DFT results

| crystal | symmetry | functional | remark | result |
|---|---|---|---|---|
| SrIn2P2 | P63/mmc, #194 | PET-MAD-S 1.6 (machine-learned potential) | - | conventional cell volume 264.2 Å³; number of atoms in the cell 10 |
| WV2SiC4 | P3m1 | HSE | - | conventional cell volume 89.94 Å³; number of atoms in the cell 8; volume per atom 11.24 Å³ |
| VNbS4 | Cmmm, #65 | DFT-LDA | - | conventional cell volume (12 atoms) 215.2 Å³ |
| Sm3ReC | Pmmm | r²SCAN | - | conventional cell volume (Z = 1) 125.1 Å³ |
| La2W4Pb3SiC2 | I4mm, #107 | GGA-PBEsol | - | conventional cell volume (Z = 2) 460.9 Å³ |
| ZrCoAl | Cmcm, #63 | r²SCAN | - | conventional cell volume 372.7 Å³; number of atoms in the cell 24; volume per atom 15.53 Å³ |
| MgCd3Ag4 | Im-3m, #229 | PET-OMAD-S (machine-learned potential) | - | conventional cell volume 287.8 Å³; number of formula units Z 2 |
| Sn3Si5 | R3m, #160 | MS-PBEl | - | conventional cell volume (hexagonal axes) 614.5 Å³; number of formula units Z 3 |
| Bi | P4/nmm | r²SCAN+D3(BJ) | doubtful | conventional cell volume (2 atoms) 67.59 Å³; volume per atom 33.80 Å³ |
| HfSiC2 | R3m, #160 | PET-MAD-S 1.6 (machine-learned potential) | - | conventional cell volume (hexagonal axes, 12 atoms) 157.2 Å³ |
| ordered Hg0.5Zn0.5S0.75Se0.25 | P3m1, #156 | GGA-PBEsol | - | conventional cell volume 183.8 Å³; number of atoms in the cell 8 |
| Cs4TeSe5 | Cm, #8 | GGA-PBEsol | - | conventional cell volume 730.6 Å³; number of formula units Z 2; volume per atom 36.53 Å³ |
| YGa3 | Pm-3m, #221 | GGA-PBE | - | conventional cell volume 78.46 Å³; number of formula units Z 1 |
| Sn2O4Se | Imm2, #44 | r²SCAN+rVV10 | - | conventional cell volume (Z = 10) 989.1 Å³; volume per atom 14.13 Å³ |
| AuPd3In | Cm, #8 | GGA-PBE | - | conventional cell volume (10 atoms) 172.0 Å³; volume per atom 17.20 Å³ |
| Hg8SSeTe6 | Pmm2, #25 | GGA-PBE | - | conventional cell volume 557.6 Å³; number of formula units Z 1 |
| BiSb3S3Te3 | Cm, #8 | PBE+D3(BJ) | - | conventional cell volume (20 atoms) 554.7 Å³ |
| Bi4Si3O12 | I-43d | PET-MAD-S 1.6 (machine-learned potential) | - | conventional cell volume 1094 Å³; number of formula units Z 4 |
| Sr2AsN2 | C2/m, #12 | r²SCAN | - | conventional cell volume 231.9 Å³; number of atoms in the cell 10 |
| Ag3Cu | R-3m, #166 | r²SCAN | - | conventional cell volume (hexagonal axes) 191.3 Å³; number of atoms in the cell 12; volume per atom 15.94 Å³ |
| NaOs3O9 | P-3m1 | r²SCAN | - | conventional cell volume 159.8 Å³; number of atoms in the cell 13 |
| cubic SbNa3 | - | MACE-MPA-0 (machine-learned potential) | - | conventional cell volume 420.0 Å³; number of atoms in the cell 16; volume per atom 26.25 Å³ |
| N3Cl | Cmc21, #36 | r²SCAN+D3(BJ) | - | conventional cell volume 265.2 Å³; number of atoms in the cell 16 |
| Mg2Cd3Te5 | R-3m, #166 | GGA-PBEsol | - | conventional cell volume (hexagonal axes) 799.3 Å³; number of formula units Z 3; volume per atom 26.64 Å³ |